Computed values

NaMg$_{2}$AlTe$_{4}$ (I-42m)
functional: r2SCAN+rVV10
unit cell volume: 535.8 Å³
number of formula units Z: 2

Ba4InN2 (C2/m)
functional: r2SCAN+rVV10
volume of the conventional unit cell (Z = 2): 454.9 Å³

Ti$_{3}$Te$_{2}$Se (C2/m)
functional: rev-vdW-DF2
cell volume (24 atoms): 510.0 Å³
volume per atom: 21.25 Å³

Ag$_{3}$CuAu$_{2}$Sn$_{2}$ (Pm)
functional: r²SCAN
cell volume (Z = 1): 145.2 Å³

Ba$_{2}$Bi$_{2}$O$_{7}$ (Imma)
functional: r2SCAN+rVV10
volume of the unit cell (Z = 4): 715.0 Å³

BeCO$_{3}$ (Cc)
functional: HSE06
volume of the conventional unit cell (Z = 4): 182.4 Å³
volume per atom: 9.120 Å³

Sc$_{3}$InN$_{4}$ (P4/mmm)
functional: r²SCAN
cell volume: 94.36 Å³
number of formula units Z: 1
volume per atom: 11.79 Å³

Sr$_{2}$Mg$_{2}$Pd (C2/c)
functional: r²SCAN
cell volume (20 atoms): 602.8 Å³

BaPt (Fm-3m)
functional: GGA-PBE
unit cell volume: 266.5 Å³
number of atoms in the cell: 8
volume per atom: 33.31 Å³

WPt3Zn2 (P4/mmm)
functional: GGA-PBEsol
volume of the conventional unit cell: 86.31 Å³
number of atoms in the cell: 6
volume per atom: 14.38 Å³

MgCdO2 (R-3m)
functional: PET-MAD-S 1.6+D3(BJ) (machine-learned potential)
unit cell volume (hexagonal axes): 132.2 Å³
number of formula units Z: 3
volume per atom: 11.01 Å³

Li$_{2}$MgPb (Fm-3m)
functional: GGA-PBE
cell volume (Z = 4): 317.8 Å³

Na$_{2}$TiCl$_{4}$ (Pbam)
functional: r2SCAN+U+rVV10
unit cell volume: 312.8 Å³
number of atoms in the cell: 14

Sc$_{4}$Sb$_{3}$AsSe$_{8}$Te$_{4}$ (R3m)
functional: r2SCAN+D3(BJ)
unit cell volume (hexagonal axes): 1598 Å³
number of formula units Z: 3

CaPbRu$_{2}$O$_{6}$ (P4/mmm)
functional: GGA-PBE
unit cell volume: 123.7 Å³
number of formula units Z: 1
volume per atom: 12.37 Å³

RuPdAl$_{2}$ (P4/mmm)
functional: r²SCAN
volume of the conventional unit cell (4 atoms): 54.16 Å³